Calculated properties

* Zr2Rh on β-Ga2O3(001): r2SCAN with HSE06 band edges (remark: this method failed its lab check) n-type barrier height -0.06 eV, p-type barrier height 4.25 eV
* Ni9AlB8 (#63), (110) facet, B termination above Ni3B2: r²SCAN out-of-plane displacement of outer boron atoms (positive away from the slab centre) -0.23 Å
* SrCuIn (#12): r²SCAN second-order elastic constant C11 52.6 GPa, second-order elastic constant C12 42.2 GPa, second-order elastic constant C13 18.6 GPa, second-order elastic constant C22 68.6 GPa, second-order elastic constant C23 23.6 GPa, second-order elastic constant C33 54.5 GPa
* CaSc2Te3 (#164): PBEsol bulk resistivity at room temperature 64.8 uOhm cm
* 2D heterostructure MgAl2Se4/BiOBr: r2SCAN+rVV10 with HSE06 band edges ΔE_c (MgAl2Se4 relative to BiOBr) 1.63 eV
* GdScGe2O7 (#5): r2SCAN shifted to the HSE06 gap RI (long-wavelength limit) 1.82, electronic contribution to the dielectric constant 3.33, n at 589 nm 1.85, Δn (long-wavelength limit) 0.047, optical birefringence at 589 nm 0.049, Abbe value 48
* Sr2ZrTiO6 (#225): r²SCAN mass per unit volume 5.23 g/cm³, cohesive energy of the solid 6.60 eV/atom
* TlBa2PrCu2O7 (#123), (100) facet, Tl0.5O (out of TlCu2O4) termination above Ba2PrO3, from the bulk band edges: r²SCAN (remark: 4f levels left out) surface ionization energy 4.28 eV